Calculated properties

orthorhombic As3Ga2In (#20) | PET-OMat-S (machine-learned potential) | volume per atom: 26 Å³ per atom